First-principles data

* CuAuZnPbSe4 (space group I-4): GGA-PBEsol wavenumber of the lowest-lying optical phonon at the Brillouin zone centre (negative if imaginary) 31.51 cm-1
* Ni6Lu2YCa3 (space group No. 65): PET-OMat-S (machine-learned potential) wavenumber of the lowest-lying optical phonon at the Brillouin zone centre (negative if imaginary) 58.28 cm-1
* NiAs-type TiSe, -2% biaxial strain in the (11-20) plane: LDA wavenumber of the lowest-lying optical phonon at the Brillouin zone centre (negative if imaginary) 186.2 cm-1
* ZnAuCa4 (space group No. 123): PET-OMat-S (machine-learned potential) wavenumber of the lowest-lying optical phonon at the Brillouin zone centre (negative if imaginary) 41.43 cm-1
* V2S5 (space group No. 11): rVV10 wavenumber of the lowest-lying optical phonon at the Brillouin zone centre (negative if imaginary) 71.34 cm-1
* D022 Ni3V (space group No. 139), +1.5% biaxial strain in the (001) plane: GGA-PBEsol wavenumber of the lowest-lying optical phonon at the Brillouin zone centre (negative if imaginary) 207.9 cm-1
* Tl2CuAuI6 (space group I4/mmm): GGA-PBEsol wavenumber of the lowest-lying optical phonon at the Brillouin zone centre (negative if imaginary) -33.61 cm-1
* BaCu2GeS4 (space group I222): GGA-PBEsol wavenumber of the lowest-lying optical phonon at the Brillouin zone centre (negative if imaginary) -42.17 cm-1